Calculated properties

* ThSi2-type YSi2 (I41/amd), +1.5% uniaxial strain along [100]: DFT (r2SCAN) (remark: without LO-TO splitting) maximum zone-center phonon frequency (no LO-TO splitting) 425 cm^-1